Computed values

## K3NaNi2O4 (C2/m)
r2SCAN+U results
conventional cell volume: 732.0 Å³
number of formula units Z: 4

## Sr3Mg2Ag2Bi4 (P-3m1)
PBEsol results
conventional cell volume: 332.1 Å³
number of atoms in the cell: 11

## Al3Ga2P5 (I-4m2)
LDA results
conventional cell volume (20 atoms): 397.9 Å³

## Rh3Al2In (P4/mmm)
PBEsol results
conventional cell volume (Z = 1): 85.09 Å³
volume per atom: 14.18 Å³

## Eu4PtGa12 (Im-3m)
PBE+U results
conventional cell volume: 706.2 Å³
number of formula units Z: 2

## Cd3BeTe4 (I-42m)
r²SCAN results
conventional cell volume (Z = 2): 505.1 Å³

## Ba2AgTl4Al3 (P-4m2)
HSEsol results
conventional cell volume: 265.1 Å³
number of formula units Z: 1

## GaAl5 (P-3m1)
PBEsol results
conventional cell volume (6 atoms): 98.00 Å³

## C12H8N2O4 (P-1)
rVV10 results
conventional cell volume (26 atoms): 241.4 Å³

## CaHf2O5 (Cmcm)
SevenNet-l3i5 (machine-learned potential) results
conventional cell volume: 471.0 Å³
number of atoms in the cell: 32
volume per atom: 14.72 Å³

## IrGa3 (Imm2)
r²SCAN results
conventional cell volume: 128.5 Å³
number of atoms in the cell: 8

## weberite-type La3TaO7
r²SCAN results
conventional cell volume: 660.2 Å³
number of formula units Z: 4
volume per atom: 15.00 Å³